- Y27GeN26 [Fm-3m]: r2SCANh (remark: the magnetic order is undecided) largest atom-resolved magnetic moment 0.18 μ_B, saturation magnetisation μ_0M_s 0.01 T
- rhombohedral FeCuO3 [R-3]: r2SCAN+U largest atom-resolved magnetic moment 3.82 μ_B, saturation magnetisation μ_0M_s 0.72 T, ferromagnetic stabilization energy relative to the lowest competing magnetic order -255 meV per magnetic atom
- monoclinic Mn2BeF6 [C2/c]: r2SCAN+U largest atom-resolved magnetic moment 4.30 μ_B, saturation magnetisation μ_0M_s 0.00 T, ferromagnetic stabilization energy relative to the lowest competing magnetic order -9 meV per magnetic atom
- trigonal Ni3Cu2S4 [P321]: r2SCAN+rVV10 largest atom-resolved magnetic moment 1.20 μ_B
- Ba3Gd2O5(O2) [C2/m]: r2SCAN largest atom-resolved magnetic moment 6.82 μ_B, saturation magnetisation μ_0M_s 0.00 T, ferromagnetic stabilization energy relative to the lowest competing magnetic order -1 meV per magnetic atom
- cubic CrAlF6 [Fm-3m]: r2SCAN (remark: the magnetic order is undecided) largest atom-resolved magnetic moment 2.39 μ_B, saturation magnetisation μ_0M_s 0.35 T
- Co2UN2 [P-3m1]: r2SCAN (remark: the magnetic order is undecided) largest atom-resolved magnetic moment 1.79 μ_B, saturation magnetisation μ_0M_s 0.41 T, modulus of the electron spin polarization P(EF) 100 %, ferromagnetic stabilization energy relative to the lowest competing magnetic order -7 meV per magnetic atom
- orthorhombic MoY3O7 [C2221]: r2SCAN+U (remark: the magnetic order is undecided) largest atom-resolved magnetic moment 0.53 μ_B, saturation magnetisation μ_0M_s 0.08 T, ferromagnetic stabilization energy relative to the lowest competing magnetic order 0.0 meV per magnetic atom
- K2CoO3 [Cmcm]: r2SCAN largest atom-resolved magnetic moment 2.75 μ_B, saturation magnetisation μ_0M_s 0.00 T, ferromagnetic stabilization energy relative to the lowest competing magnetic order -390 meV per magnetic atom
- tetragonal Ti4O5 [I4/m]: r2SCAN+U largest atom-resolved magnetic moment 0.88 μ_B, saturation magnetisation μ_0M_s 0.00 T, ferromagnetic stabilization energy relative to the lowest competing magnetic order -231 meV per magnetic atom
- Be3FeO4 [P-43m]: r2SCAN+U largest atom-resolved magnetic moment 3.19 μ_B, saturation magnetisation μ_0M_s 0.00 T, ferromagnetic stabilization energy relative to the lowest competing magnetic order -8 meV per magnetic atom
- orthorhombic Cr5La5O14 [Pmc21]: r2SCAN+U largest atom-resolved magnetic moment 2.83 μ_B, saturation magnetisation μ_0M_s 0.00 T, ferromagnetic stabilization energy relative to the lowest competing magnetic order -141 meV per magnetic atom
- Mg24Zn7CrTe32 [P-42m]: r2SCAN+rVV10 (remark: the magnetic order is undecided) largest atom-resolved magnetic moment 3.64 μ_B, saturation magnetisation μ_0M_s 0.02 T, ferromagnetic stabilization energy relative to the lowest competing magnetic order 0.0 meV per magnetic atom
- monoclinic InFeZnO4 [Cm]: r2SCAN+U (remark: the magnetic order is undecided) largest atom-resolved magnetic moment 3.84 μ_B, saturation magnetisation μ_0M_s 0.23 T, ferromagnetic stabilization energy relative to the lowest competing magnetic order -118 meV per magnetic atom